Calculations on Ag$_2$ZnMnO$_4$ (P2/m) with r2SCAN+U yield an electron effective mass along the b axis of 0.67 m₀, an electron effective mass at 6° from c* of 2.8 m₀ and an electron effective mass along a direction 6° from [100] of 5.2 m₀. Calculations on Na$_2$CaHfSe$_4$ (P2/m) with r²SCAN yield an electron effective mass along the b axis of 0.24 m₀, an electron effective mass along [101] of 1.2 m₀ and an electron effective mass along [10−1] of 13 m₀. Calculations on BaFeF$_6$ (I4/mmm) with r2SCAN+U yield an in-plane (ab) electron effective mass of 2.7 m₀ and an electron effective mass m$_e$* along the c direction of 1.0 m₀. Calculations on C$_{26}$H$_{22}$MnN$_{12}$ (P-1) with r2SCAN+rVV10 yield an electron effective mass along an axis tilted 4 degrees from [1−11] of 3.1 m₀, an effective mass of electrons at an angle of 10° to the crystallographic b axis of 16 m₀ and an electron effective mass along an axis tilted 11 degrees from [10−1] of 48 m₀. Calculations on CsNdHgSe3 (Cmcm) with r2SCAN+rVV10 yield an electron effective mass m$_e$* along the c direction of 0.25 m₀, an electron mass parallel to the a-axis of 0.25 m₀ and an electron effective mass along the b axis of 0.44 m₀. Calculations on NaAgTcCl$_6$ (P-31c) with r²SCAN yield an in-plane (ab) electron effective mass of 4.9 m₀ and an electron effective mass m$_e$* along the c direction of 5.4 m₀. Calculations on PmSmHo2N4 (P2/m) with r²SCAN yield an electron effective mass along an axis tilted 15 degrees from [101] of 0.17 m₀ and an electron effective mass perpendicular to that direction of 0.16 m₀. Calculations on SrRh$_2$(SeO$_3$)$_4$ (P2/m) with r²SCAN yield an electron effective mass along the b axis of 0.99 m₀, an electron effective mass along a direction 14° from [100] of 3.6 m₀ and an electron effective mass at 14° from c* of 5.0 m₀.